## A15 V3Au (Pm-3n)
DFT (PBEsol) results
cell volume V: 111.1 Å³
number of formula units Z: 2
volume per atom: 13.89 Å³

## IrIn (Pm-3m)
HSE06 hybrid DFT results
volume of the unit cell: 33.28 Å³
number of formula units Z: 1

## Be3Mo (#194)
r2SCAN meta-GGA results
cell volume V: 78.08 Å³
number of formula units Z: 2

## VTaLa2N5 (#4)
r2SCAN meta-GGA results
conventional cell volume: 995.8 Å³
number of atoms in the cell: 72